First-principles data

Ba3Ge4Rh4 in I-43m, #217 | r2SCAN | hull distance 98 meV/atom | cohesive energy 4.64 eV per atom | electronic DOS g(EF) 0.47 per eV per atom | γ_band 12.3 mJ/(mol K²) | mass per unit volume 7.57 g/cm3
Cu2Pd3Pt3 in Pmmm, #47 | r2SCAN | hull distance 7 meV/atom | cohesive energy 4.75 eV per atom | electronic DOS g(EF) 0.89 per eV per atom | γ_band 16.80 mJ/(mol K²) | mass per unit volume 15.01 g/cm3 | heat of formation with spin-orbit effects included -0.098 eV per atom
AgCo2Cu (11-20) in R-3m, #166, slab thickness = 3.9 Å | PBEsol+DMFT | electronic specific-heat coefficient γ 204.52 mJ/(mol K²)
Co3Zn (11-20) in R-3m, #166, slab thickness = 5.0 Å | PBEsol+DMFT | electronic specific-heat coefficient γ 79.40 mJ/(mol K²)